Simulation summary

According to r²SCAN, K<sub>3</sub>Ba<sub>4</sub>Sb<sub>3</sub>O [Cmcm, No. 63] has a cell volume of 1689 Å³ and a number of atoms in the cell of 44.
According to r²SCAN, ThPtGe [F-43m, No. 216] has a volume of the conventional unit cell (12 atoms) of 290.4 Å³.